Compound & Space group & Theory & Unit-cell volume [Å³] & Number of atoms in the cell \\
\hline
trigonal indium aluminum antimonide (InAlSb$_2$) & No. 156 & MACE-MPA-0 (machine-learned potential) & 131.9 & 4 \\